Simulation summary

BaHf2O6Sr (I-42m, #121) by r2SCAN with spin-orbit coupling -> VB-edge spin splitting Δv from r2SCAN 0.000 meV, conduction-band split-off energy (r2SCAN) 0.268 eV, CBM spin splitting (r2SCAN) 1 meV, Rashba parameter at the conduction band minimum (r2SCAN) 0.06 eV Å, r2SCAN VBM valley splitting 0.000 meV
Li2NiO2 (Immm, #71), temperature: 300 by r2SCAN+rVV10 -> proportion of heat-carrying phonon scattering due to four-phonon interactions in an r2SCAN BTE calculation at 300 K 6 %, phonon mean free path at 50% cumulative lattice thermal conductivity at 300 K (BTE, r2SCAN) 49.8 nm